Crystal & Space group & System & Theory & Result \\
\hline
orthorhombic SrCaTi$_2$O$_6$ & No. 26 & - & r2SCAN shifted to the HSE06 gap & refractive index at 589 nm (along a) 2.29; refractive index at 589 nm (along b) 2.29; refractive index at 589 nm (along c) 2.26 \\
triclinic C$_{15}$H$_9$BF$_2$O$_3$ & No. 2 & - & r2SCAN+rVV10 & bulk modulus 13 GPa \\
orthorhombic Ba$_2$Ge(001) surface & No. 62 & Ba termination above Ge & DFT-r2SCAN & tensile surface stress averaged over directions 0.3 N/m \\
orthorhombic Ba$_2$MgAlTe$_5$ & No. 36 & - & r2SCAN+rVV10 & states at Fermi level with spin-orbit coupling 0.44 per eV per atom \\